GeSc2Se in R-3m, no. 166 was studied in r2SCAN, where its product of λ and the phonons' mean square energy in r2SCAN, with any correction for spin-orbit coupling equals 79 meV² and its logarithmic mean energy of the phonons that couple equals 21.8 meV.